First-principles data

With r2SCAN+SOC, we obtain for tetragonal intermetallic Zr3RuZn2 (space group I4/mmm) (I4/mmm ordering, 56% unlike pairs) (remark: doubtful: it includes the strain energy of another functional's geometry) an energy relative to the P4/mmm order of 27.46 meV/atom.